| Crystal | Space group | Case | Functional | Remark | Result |
|---|---|---|---|---|---|
| Zr3.75Y1.25Si3 | P63/mcm, hexagonal | random substitutional alloy | r2SCAN | - | mean atomic volume 20.4 Å³ per atom |
| Ho5 Ni1 Pb3 | P63/mcm, hexagonal | - | r2SCAN | - | shear modulus 37.2 GPa; elastic modulus 93.7 GPa; Poisson's ratio σ 0.26; crystallographic density Dx 10.6 g/cm^3; incompressibility K 63.8 GPa; elastic anisotropy index Aᵁ 0.13 |
| C15H15NO3S | P-1, triclinic | - | r2SCAN+rVV10 shifted to the HSE06 gap | - | index of refraction at 589 nm for light polarized 39° from the c-axis 1.66; RI at 589 nm (vibration direction 32° from b) 1.85; n(589 nm) at 30° from the a axis 1.89 |
| Cd1 Cr2 O8 Y1 | I-4m2, tetragonal | - | r2SCAN | - | TC 69 K; mean-field transition temperature TMF 84 K; θCW 84 K; magnon band width 57 meV |
| Sn3S4Se2 | - | sheet, +1.5% biaxial strain in its plane | HSE06@PBE | - | E_vac − E_CBM 5.05 eV |
| Ba1 Ge1 P1 | P21/m, monoclinic | - | r2SCAN+rVV10 | - | average QTAIM atomic volume of Ba 27.7 Å3; average QTAIM atomic volume of Ge 27.2 Å3; average QTAIM atomic volume of P 33.9 Å3 |
| Cr2 Mo1 O8 | Cm, monoclinic | - | r2SCAN+U+rVV10 | - | shear modulus 36.1 GPa; elastic modulus 91.8 GPa; Poisson's ratio σ 0.27; crystallographic density Dx 3.76 g/cm^3; incompressibility K 38.1 GPa; elastic anisotropy index Aᵁ 4.5 |
| double perovskite Sr2CaReO6 | - | - | r2SCAN | the magnetic order is undecided | net magnetization 0.10 Bohr magnetons per atom |
| Ca6 O1 Sn2 | P-3m1, trigonal | - | r2SCAN | - | EFG Vzz (Ca) -0.93 ×10²¹ V/m²; EFG asymmetry parameter η at the Ca site 0.94; magnitude of the Ca quadrupole coupling constant 0.918 MHz; maximum calcium nuclear quadrupole resonance (NQR) frequency 0.178 MHz; EFG Vzz (Sn) 3.80 ×10²¹ V/m²; EFG asymmetry parameter η at the Sn site 0.00 |
| Li3SbO4 | P2/c | - | r2SCAN+rVV10 | - | lattice thermal conductivity along the a axis at room temperature from the Boltzmann transport equation with r2SCAN 4.53 W/m·K; b-axis lattice thermal conductivity at room temperature from the Boltzmann transport equation with r2SCAN 4.88 W/m·K; κL,c(300 K) from DFT (r2SCAN) + phonon BTE 6.07 W/m·K; r2SCAN BTE mean free path Λ50 at 50% thermal conductivity accumulation at room temperature 38.8 nm; direction-averaged phonon thermal conductivity of the isotopically pure crystal at room temperature from the Boltzmann transport equation with r2SCAN 5.15 W/m·K; fractional four-phonon contribution to the inverse lifetime of heat-carrying phonons at room temperature from Boltzmann transport theory at the r2SCAN level 8.1 % |
| Fe1 O8 W2 Y1 | P-1, triclinic | evaluated at temperature T = 600 K | r2SCAN+U | - | phonon frequency below which 50% of the heat is carried for a grain size of 100 nm 61 1/cm; phonon frequency below which 90% of the heat is carried for a grain size of 100 nm 407 1/cm |
| Mg1 Pb3 Se5 Sn1 | R-3m, rhombohedral | ordered R-3m structure with 0% unlike-atom pairs | PBEsol | - | enthalpy of formation -0.64 eV atom⁻¹ |
| Sc2CoAu | P4/mmm | - | r2SCAN | - | average QTAIM charge of Sc 1.56 e; average QTAIM charge of Co -1.16 e; average QTAIM charge of Au -1.97 e |
| Cu1 Ho1 S2 | Pnma, orthorhombic | copper vacancy (V(Cu)) | r2SCAN with HSE06 band edges | 4f levels left out | (0/-) acceptor level above the valence band 0.05 eV; (0/-) acceptor level below the conduction band 2.58 eV |
| Ga2 Pd1 Pt1 Sr1 | P4/nmm, tetragonal | - | r2SCAN | - | strontium 4d density of states at the Fermi energy per eV per strontium atom 0.40; palladium 4d density of states at the Fermi energy per eV per palladium atom 0.29; platinum 5d density of states at the Fermi energy per eV per platinum atom 0.25; gallium 4s density of states at the Fermi energy per eV per gallium atom 0.074; gallium 4p density of states at the Fermi energy per eV per gallium atom 0.51 |
| Cu2ZnAl | P4/mmm | - | r2SCAN | - | resistivity–mean free path product along the worst axis 9.94 ×10⁻¹⁶ Ω m² |
| ordered chalcopyrite zinc tin phosphide | - | tin-site antimony (Sb(Sn)) | r2SCAN with HSE06 band edges | - | zero-phonon line for hole capture in charge state 0 1.18 eV; Franck-Condon shift dFC for capture of a hole by a center of charge 0 0.18 eV; average phonon energy for hole capture in charge state 0 33 meV; lower bound on the Huang–Rhys factor S for hole capture in charge state 0 5.3; classical activation energy for non-radiative capture of a hole by the defect with charge 0 1.43 eV; emission peak energy for radiative hole capture in charge state 0 1.01 eV |
| Ag2 O11 Ta4 | R-3c, rhombohedral | oxygen-site chlorine (Cl(O)), Wyckoff site 36f, x = 0.03, y = 0.28, z = 0.53, chemical potentials fixed by the decomposition phases | r2SCAN with HSE06 band edges | further charges may be stable | defect formation energy at mid-gap 1.81 eV |
| Cs3 Fr2 H6 Na1 | Cm, monoclinic | - | HSE06 | - | computed direct band gap 2.944 eV |
| Rb2CrCl4F2 | Fmmm | - | r2SCAN+U+rVV10 | - | average chromium spin moment with its induced spin polarisation included 2 μB |
| As1 Ba1 F1 Mn1 | P4/nmm, tetragonal | - | r2SCAN | - | shortest Mn–As bond length 2.58 Å; shortest Ba–F bond length 2.63 Å |
| melt-quenched amorphous Zr33.33O66.67 (at.%) | - | oxygen-site bromine (Br(O)), averaged over sites, EF = E_VBM, μ referenced to solid Br2 and molecular O2 | r2SCAN | the same calculation in HSE06 failed its lab check; a learned potential made the glass | ΔHf of the defect, charge state +1 1.40 eV; ΔHf of the defect, charge state 0 5.05 eV; ΔHf of the defect, charge state -1 8.71 eV |
| C16H24N2NiO14S2 | P-1, triclinic | - | r2SCAN+rVV10 | - | average QTAIM atomic volume of N 6.9 Å3; average QTAIM atomic volume of H 3.8 Å3; average QTAIM atomic volume of Ni 8.9 Å3; average QTAIM atomic volume of C 9.4 Å3; average QTAIM atomic volume of O 16.5 Å3; average QTAIM atomic volume of S 24.5 Å3 |
| Am1 Fr2 I6 Na1 | Fm-3m, cubic | - | r2SCAN+rVV10 | - | energy above the ground-state hull 5 meV per atom; crystallographic density Dx 5.33 g/cm^3; formation energy with SOC -1.548 eV atom⁻¹ |